DFT results

tetragonal Ir4TbB4 (P42/n)
functional: r²SCAN
Fermi-level density of states: 0.24 per eV per atom

Ca3Ga4O9 (Cmm2), at 600 K
functional: r²SCAN
cubic-to-harmonic force ratio in percent at classical thermal displacements: 24
percentage contribution of four-phonon processes to the scattering of heat-carrying phonons: 28
coherence contribution to lattice thermal conductivity in percent: 60